Simulation summary

1. lanthanum ferrite perovskite (space group No. 62): GGA-PBE total magnetic moment per formula unit 0.00 μB